A Mg-on-Al substitution adjacent to a Sc-on-Al substitution in AlN (aluminum nitride) was studied in PBE0, where its complex binding energy for $\mathrm{Mg_{Al}}^{0}$ + $\mathrm{Sc_{Al}}^{0}$ ⇌ ($\mathrm{Mg_{Al}}$–$\mathrm{Sc_{Al}}$)$^{0}$ (> 0 is attractive) equals 0.03 eV and its complex binding energy for $\mathrm{Mg_{Al}}^{-}$ + $\mathrm{Sc_{Al}}^{0}$ ⇌ ($\mathrm{Mg_{Al}}$–$\mathrm{Sc_{Al}}$)$^{-}$ (> 0 is attractive) equals 0.01 eV. Within r2SCAN+rVV10, Cs2NaScSb2 (Ibam) is found to have an average Bader charge of Cs of 0.69 e, an average Bader charge of Na of 0.79 e, an average Bader charge of Sc of 1.56 e and an average Bader charge of Sb of -1.87 e. Within r2SCAN and HSE06, Gd11Y5O24 (C2) is found to have an elastic constant C$_{46}$ of -0.1 GPa. Within r²SCAN, WZnSrBaO$_{6}$ (F$\bar{4}$3m) is found to have an electron density-of-states effective mass of 4.0 m_0, a CB effective density of states at 300 K of 2e+20 cm⁻³, an energy offset of the second conduction band from the first of 0.57 eV, an effective mass of a hole (m*$_{h}$) of 0.88 m_0, a hole density-of-states effective mass of 10 m_0 and a N$_{V}$ (300 K) of 8e+20 cm⁻³. PaHoSi$_{2}$O$_{8}$ (I$\bar{4}$m2) was studied in r²SCAN, where its formation enthalpy equals -3.5 eV atom⁻¹. YMnPt6 (P4/mmm) was studied in r²SCAN, where its real part ε$_{1}$ of the complex permittivity for 633 nm light equals 5.5 and its imaginary part of the dielectric function at 633 nm equals 25. TcK$_{4}$O$_{4}$ (C2/m) was studied in r²SCAN, where its E above hull equals 31 meV/atom, its atomization energy per atom equals 3.87 eV atom⁻¹ and its density equals 3.06 g/cm^3. Ru at an interstitial site in alpha-aluminium fluoride was studied in r2SCAN with HSE06 band edges (remark: further charges may be stable), where its E(4+/3+) - E$_{VBM}$ equals 0.88 eV, its E$_{CBM}$ - E(4+/3+) equals 9.63 eV, its E(3+/2+) - E$_{VBM}$ equals 3.23 eV and its E$_{CBM}$ - E(3+/2+) equals 7.28 eV.